Calculated properties

Y-Al compound YAl4 (space group Imma, orthorhombic) by r2SCAN => unit cell volume 377.0 Å³, number of formula units Z 4